DFT (r2SCAN) gives NiCr2S4 in C2/m (at 600 K) a frequency below which heat is carried (50%) of 74 cm-1 and a frequency below which heat is carried (90%) of 178 cm-1.

r²SCAN+rVV10 predicts that MgMnTe2 in P-4m2 (at 300 K) has a frequency below which heat is carried (50%) of 28 cm-1 and a frequency below which heat is carried (90%) of 59 cm-1.

r²SCAN+U gives monoclinic LaMnO₄ in P2₁/c, monoclinic (at 600 K) a frequency below which heat is carried (50%) of 53 cm-1 and a frequency below which heat is carried (90%) of 289 cm-1.

DFT (r2SCAN) gives tetragonal CuAl₂O₄ in I4₁/amd, tetragonal (at 600 K) a frequency below which heat is carried (50%) of 149 cm-1 and a frequency below which heat is carried (90%) of 475 cm-1.

r²SCAN+U gives trigonal NiPt₂O₆ in P3̄1m, trigonal (at 600 K) a frequency below which heat is carried (50%) of 90 cm-1 and a frequency below which heat is carried (90%) of 177 cm-1.

DFT (r2SCAN) predicts that rhombohedral BP in R3̄m, rhombohedral (at 600 K) has a frequency below which heat is carried (50%) of 208 cm-1 and a frequency below which heat is carried (90%) of 360 cm-1.

r²SCAN+rVV10 predicts that Ba5In4Te4S7 in Imm2 (at 600 K) has a frequency below which heat is carried (50%) of 34 cm-1 and a frequency below which heat is carried (90%) of 92 cm-1.

r²SCAN+U predicts that rhombohedral MnAl₂TiO₆ in R3, rhombohedral (at 600 K) has a frequency below which heat is carried (50%) of 90 cm-1 and a frequency below which heat is carried (90%) of 247 cm-1.

DFT (r2SCAN) gives orthorhombic CaO₂ in Pna2₁, orthorhombic (at 300 K) a frequency below which heat is carried (50%) of 106 cm-1 and a frequency below which heat is carried (90%) of 236 cm-1.

DFT (r2SCAN) predicts that Zn₂SiO₄-III (at 600 K) has a frequency below which heat is carried (50%) of 51 cm-1 and a frequency below which heat is carried (90%) of 115 cm-1.

DFT (r2SCAN) gives orthorhombic SmPS in Pnma, orthorhombic (at 300 K) a frequency below which heat is carried (50%) of 64 cm-1 and a frequency below which heat is carried (90%) of 144 cm-1.

DFT (r2SCAN) gives tetragonal ThAgPO in P4/nmm, tetragonal (at 300 K) (remark: These force constants put the top of the spectrum at 499 cm⁻¹, where frozen waves give 563, so the fit is doubtful) a frequency below which heat is carried (50%) of 74 cm-1 and a frequency below which heat is carried (90%) of 320 cm-1.

r²SCAN+U predicts that triclinic Ni₆O₇ in P1̄, triclinic (at 600 K) has a frequency below which heat is carried (50%) of 84 cm-1 and a frequency below which heat is carried (90%) of 173 cm-1.

DFT (r2SCAN) predicts that monoclinic ZnAs₂ in P2₁/c, monoclinic (at 600 K) has a frequency below which heat is carried (50%) of 37 cm-1 and a frequency below which heat is carried (90%) of 82 cm-1.

DFT (r2SCAN) predicts that ZnAl₂O₄ spinel in Fd3̄m, cubic (at 300 K) has a frequency below which heat is carried (50%) of 101 cm-1 and a frequency below which heat is carried (90%) of 303 cm-1.

r²SCAN+U predicts that Sr2FeAl3O8 in P21 (at 600 K) has a frequency below which heat is carried (50%) of 45 cm-1 and a frequency below which heat is carried (90%) of 296 cm-1.

DFT (r2SCAN) gives trigonal SrPtTeO₆ in P312, trigonal (at 300 K) a frequency below which heat is carried (50%) of 73 cm-1 and a frequency below which heat is carried (90%) of 171 cm-1.

DFT (r2SCAN) predicts that hexagonal Ba₅Re₃O₁₅Cl in P6₃cm, hexagonal (at 300 K) has a frequency below which heat is carried (50%) of 31 cm-1 and a frequency below which heat is carried (90%) of 210 cm-1.

DFT (r2SCAN) predicts that La6MoO12 in R-3 (at 600 K) has a frequency below which heat is carried (50%) of 46 cm-1 and a frequency below which heat is carried (90%) of 141 cm-1.

r²SCAN+U gives Mn2SnO4 in Imma (at 300 K) a frequency below which heat is carried (50%) of 58 cm-1 and a frequency below which heat is carried (90%) of 142 cm-1.

DFT (r2SCAN) predicts that Ca(N3)2 in Fddd (at 300 K) has a frequency below which heat is carried (90%) of 182 cm-1.

r²SCAN+rVV10 gives trigonal SnGe₂Se₃ in P3m1, trigonal (at 300 K) a frequency below which heat is carried (50%) of 52 cm-1 and a frequency below which heat is carried (90%) of 131 cm-1.

DFT (r2SCAN) predicts that Sr2ScGaO5 in Ima2 (at 600 K) has a frequency below which heat is carried (50%) of 58 cm-1 and a frequency below which heat is carried (90%) of 370 cm-1.

DFT (r2SCAN) gives cubic Er₃Au₃Sb₄ in I4̄3d, cubic (at 300 K) a frequency below which heat is carried (50%) of 25 cm-1 and a frequency below which heat is carried (90%) of 70 cm-1.